First-principles data

Calculations on Au8WMo (space group Cmmm) with EAM (force field) yield a cell volume per atom of 17.2 Å³/atom.